{"compound": "Pd2GaAl8", "space_group": "C2/m", "method": "r²SCAN", "E above hull [meV/atom]": 77, "energy of cohesion [eV per atom]": 3.92, "density of states at the Fermi energy [per eV per atom]": 0.22, "bare Sommerfeld coefficient [mJ/(mol K²)]": 5.7, "volumetric mass density [g/cm3]": 4.70}
{"compound": "YMgRh", "space_group": "Pnma", "method": "r²SCAN", "E above hull [meV/atom]": 0.0, "energy of cohesion [eV per atom]": 4.42, "density of states at the Fermi energy [per eV per atom]": 0.49, "bare Sommerfeld coefficient [mJ/(mol K²)]": 3.48, "volumetric mass density [g/cm3]": 5.82}
{"compound": "Ba4Rh3C5", "space_group": "C2/m", "method": "r²SCAN", "E above hull [meV/atom]": 0.0, "energy of cohesion [eV per atom]": 5.42, "density of states at the Fermi energy [per eV per atom]": 0.37, "bare Sommerfeld coefficient [mJ/(mol K²)]": 10.4, "volumetric mass density [g/cm3]": 5.96}
{"compound": "Y3PS2", "space_group": "Immm", "method": "r²SCAN", "E above hull [meV/atom]": 0.0, "energy of cohesion [eV per atom]": 5.80, "density of states at the Fermi energy [per eV per atom]": 0.35, "bare Sommerfeld coefficient [mJ/(mol K²)]": 4.98, "volumetric mass density [g/cm3]": 4.61}
{"compound": "TiV5Sn2", "space_group": "P-4m2", "method": "r²SCAN", "E above hull [meV/atom]": 67, "energy of cohesion [eV per atom]": 4.49, "density of states at the Fermi energy [per eV per atom]": 0.53, "bare Sommerfeld coefficient [mJ/(mol K²)]": 10.08, "volumetric mass density [g/cm3]": 6.90, "E_form (SOC) [eV per atom]": -0.167}
{"compound": "CaNiRhP2", "space_group": "I-4m2", "method": "r²SCAN", "E above hull [meV/atom]": 58, "energy of cohesion [eV per atom]": 4.74, "density of states at the Fermi energy [per eV per atom]": 0.53, "bare Sommerfeld coefficient [mJ/(mol K²)]": 6.25, "volumetric mass density [g/cm3]": 5.87}
{"compound": "TiPd9Sn2", "space_group": "P4/mmm", "method": "r²SCAN", "E above hull [meV/atom]": 0.0, "energy of cohesion [eV per atom]": 4.56, "density of states at the Fermi energy [per eV per atom]": 0.20, "bare Sommerfeld coefficient [mJ/(mol K²)]": 5.6, "volumetric mass density [g/cm3]": 11.03, "E_form (SOC) [eV per atom]": -0.551}
{"compound": "Sr2Zn3In4Al", "space_group": "P-4m2", "method": "r²SCAN", "E above hull [meV/atom]": 35, "energy of cohesion [eV per atom]": 2.49, "density of states at the Fermi energy [per eV per atom]": 0.33, "bare Sommerfeld coefficient [mJ/(mol K²)]": 7.9, "volumetric mass density [g/cm3]": 5.94}
{"compound": "Hf5SnSb2", "space_group": "I4/mcm", "method": "r²SCAN", "E above hull [meV/atom]": 6, "energy of cohesion [eV per atom]": 5.53, "density of states at the Fermi energy [per eV per atom]": 0.58, "bare Sommerfeld coefficient [mJ/(mol K²)]": 10.88, "volumetric mass density [g/cm3]": 12.11, "E_form (SOC) [eV per atom]": -0.513}
{"compound": "Ac2CuRuO6", "space_group": "I4/m", "method": "r²SCAN+U", "E above hull [meV/atom]": 0.0, "density of states at the Fermi energy [per eV per atom]": 0.05, "bare Sommerfeld coefficient [mJ/(mol K²)]": 1.1, "volumetric mass density [g/cm3]": 9.17, "E_form (SOC) [eV per atom]": -2.468}
{"compound": "Ca2Pt2AsP", "space_group": "Pmc21", "method": "r²SCAN", "E above hull [meV/atom]": 0.0, "energy of cohesion [eV per atom]": 4.88, "density of states at the Fermi energy [per eV per atom]": 0.08, "bare Sommerfeld coefficient [mJ/(mol K²)]": 1.08, "volumetric mass density [g/cm3]": 7.76, "E_form (SOC) [eV per atom]": -1.233}
{"compound": "MgTiCu2", "space_group": "P4/mmm", "method": "r²SCAN", "E above hull [meV/atom]": 48, "energy of cohesion [eV per atom]": 3.62, "density of states at the Fermi energy [per eV per atom]": 0.52, "bare Sommerfeld coefficient [mJ/(mol K²)]": 4.88, "volumetric mass density [g/cm3]": 5.57}
{"compound": "Sr6Ca2MnFe7O24", "space_group": "Cmm2", "method": "r²SCAN+U", "E above hull [meV/atom]": 19, "density of states at the Fermi energy [per eV per atom]": 0.11, "bare Sommerfeld coefficient [mJ/(mol K²)]": 10.4, "volumetric mass density [g/cm3]": 5.31}
{"compound": "ZrTi2Pd", "space_group": "P4/mmm", "method": "r²SCAN", "E above hull [meV/atom]": 81, "energy of cohesion [eV per atom]": 5.06, "density of states at the Fermi energy [per eV per atom]": 0.94, "bare Sommerfeld coefficient [mJ/(mol K²)]": 8.88, "volumetric mass density [g/cm3]": 6.88}
{"compound": "Y3PN5", "space_group": "I4/mcm", "method": "r²SCAN", "E above hull [meV/atom]": 139, "energy of cohesion [eV per atom]": 5.87, "density of states at the Fermi energy [per eV per atom]": 0.41, "bare Sommerfeld coefficient [mJ/(mol K²)]": 8.73, "volumetric mass density [g/cm3]": 5.57}
{"compound": "Ti6CuGa5", "space_group": "Cmmm", "method": "r²SCAN", "E above hull [meV/atom]": 19, "energy of cohesion [eV per atom]": 4.31, "density of states at the Fermi energy [per eV per atom]": 0.62, "bare Sommerfeld coefficient [mJ/(mol K²)]": 17.4, "volumetric mass density [g/cm3]": 6.34}